First-principles data

Within r2SCAN+U, monoclinic Ca3 Ce1 O12 Ti4 [Pm] is found to have a magnetic moment per formula unit of 0.00 μB.

Hf2ZrC2F2 [R-3m] was studied in r²SCAN, where its magnetic moment equals 0.00 μB/formula unit.

PmNiSi3 [I4mm] was studied in r²SCAN (remark: 4f moments left out), where its total spin moment equals 0.00 μB per formula unit.

Within r²SCAN, Lu2Pd2ZnGa [P-62m] is found to have a net magnetic moment of 0.00 μB/formula unit.

Within r²SCAN, rhombohedral Ni2 Pa3 [R-3] is found to have a net magnetic moment of 0.00 μB/formula unit.

Within r2SCAN+rVV10, monoclinic O8 Rb1 V3 [P2_1/m] is found to have a total spin moment of 0.00 μB/formula unit.

Within r²SCAN, rhombohedral Ni1 Np3 O12 Rb2 [R-3m] is found to have a magnetic moment of 3.00 μB/formula unit.

Within LDA, L12 MnPt3 [Pm-3m] is found to have a net moment per formula unit of 4.07 μB.

monoclinic Np4 S3 Se7 [Pm] was studied in r²SCAN (remark: the magnetic order is undecided), where its magnetic moment equals 13.99 μB per formula unit.

Within r2SCAN+rVV10, orthorhombic Cl3 Sr1 Tl1 [Cmcm] is found to have a magnetic moment per formula unit of 0.00 μB.

monoclinic Ag2 Hf1 O3 [C2/m] was studied in r2SCANh, where its magnetic moment equals 0.00 μB/formula unit.

Within HSE06, rhombohedral rubidium strontium fluoride [R-3] is found to have a total magnetic moment of 0.00 μB per formula unit.